Crystal & Symmetry & System & Method & Remark & Result \\
\hline
C5H4N2S2 & P21/m & - & HSE06+D3(BJ) & - & calculated smallest direct gap 1.603 eV \\
FrLiMgPo2 & I-4m2 & - & hybrid DFT (HSE06) & - & calculated least direct gap 2.12 eV; calculated band gap with spin-orbit coupling 1.30 eV; calculated least direct gap with spin-orbit coupling 1.30 eV \\
Ga4SiGe3O14 & R-3m & - & WC & - & mean electron mass 0.23 m_e \\
NbMoPt6 & P-6m2 & - & DFT (r2SCAN) & - & volume 15.5 Å³/atom \\
Fe2B & Fddd & - & DFT (r2SCAN) & - & nearest neighbours (B–B) 2.09 Å; nearest neighbours (Fe–B) 2.18 Å \\
(1 1 0) UNi4Sn surface & F-43m & UNi2Sn termination above 2 Ni & DFT (r2SCAN) & - & work function 3.80 eV \\
ErScNi & Pnma & (112) surface, no spin & DFT (r2SCAN) & - & work function 3.39 eV \\
SrCoP & P4/nmm & - & r2SCAN + spin-orbit coupling & - & magnetic anisotropy constant -0.26 MJ/m³; magnetic anisotropy energy -0.10 meV per magnetic atom; spin magnetisation 0.10 T \\
fluorite-type ThO2 & - & V_O^{0} center, q = 0 & RPA+ on HSE06's orbitals & this method missed its lab check & formation energy (against half a free O2 molecule) 7.24 eV \\
MgV4O9 & P4/n & at 300 K & r2SCAN+U & - & frequency below which heat is carried in 100 nm grains (50%) 252 cm-1; frequency below which heat is carried in 100 nm grains (90%) 621 cm-1 \\
Na2Al2Te3S & C2 & - & hybrid DFT (HSE06) & - & calculated least direct gap 3.29 eV \\
Ba2LaAg5S6 & C2/m & Ba on La's site, in the growth that favours it most & r2SCAN with HSE06 band edges & - & formation energy with Fermi level at valence band top (charge 0) 1.02 eV; formation energy with Fermi level at valence band top (charge -1) 1.09 eV \\
K3Mg2PaSe6 & C2/m & - & r2SCAN+rVV10 & - & field gradient Vzz (Mg) 0.078 ×10²¹ V/m²; field gradient's asymmetry (Mg) 0.29; quadrupole coupling size (Mg) 0.377 MHz; highest NQR line (Mg) 0.111 MHz; field gradient Vzz (Pa) 8.03 ×10²¹ V/m²; field gradient's asymmetry (Pa) 0.00 \\
Y2(CN2)3 & R-3c & P on N's site, in equilibrium with the phases into which the crystal would decompose & r2SCAN with HSE06 band edges & further charges may be stable & formation energy with Fermi level at valence band top (charge +4) 0.19 eV; formation energy with Fermi level at valence band top (charge +3) 0.95 eV; formation energy with Fermi level at valence band top (charge +2) 0.83 eV; formation energy with Fermi level at valence band top (charge +1) 1.96 eV; formation energy with Fermi level at valence band top (charge 0) 3.20 eV; formation energy with Fermi level at valence band top (charge -1) 7.81 eV \\
AgCd2AlO4 & I-42m & - & r2SCAN shifted to the HSE06 gap & - & refractive index at 589 nm (across c) 2.24; refractive index at 589 nm (along c) 2.05 \\
NiZrF6 & R-3 & - & r2SCAN+U & - & bulk modulus 13 GPa \\